[derived from Berry phases under strain for piezoelectricity (r2SCAN, with HSE06's ε∞)] Ag2MnGeS4 (space group I-4): clamped piezoelectric film sensing FoM = 5.4 GV/m
[r²SCAN] MnGa (space group C2/m): B0 = 93 GPa
[HSE06 + spin-orbit coupling] BaY₂ZnO₅ (space group Pnma), n-type carriers: 900 K Seebeck coefficient when doped to 1e+18 carriers per cubic centimeter = -680 μV/K, 900 K Seebeck coefficient when doped to 1e+19 carriers per cubic centimeter = -482 μV/K, 900 K Seebeck coefficient when doped to 1e+20 carriers per cubic centimeter = -286 μV/K, 900 K Seebeck coefficient when doped to 1e+21 carriers per cubic centimeter = -102 μV/K
[r²SCAN] Ca3RhGa3Ge2 (space group P-62m): worst-axis resistivity scaling figure of merit ρ0 × λ = 18.3 ×10⁻¹⁶ Ω m²
[r2SCAN+rVV10] Ba₂LaZnSe₅ (space group Cmc2₁): hull distance = 102 meV/atom, atomisation energy per atom = 4.49 eV per atom, mass per unit volume = 5.42 g/cm3
[r²SCAN] FeRh2Pt (space group I-4m2): Re(ε) at 633 nm = -19, ε2 at 633 nm = 46
[PBEsol] In₃GaAsPSb₂ (space group Cm): longitudinal wave velocity of the polycrystalline aggregate = 3.999 km s⁻¹, vt (polycrystal) = 2.181 km s⁻¹, ΘD (elastic) = 235.7 K
[vdW-DF2] orthorhombic barium bromide (space group Pnma): enthalpy of formation = -2.39 eV per atom; vs experimental value: formation enthalpy = -755 kJ/mol (298 K)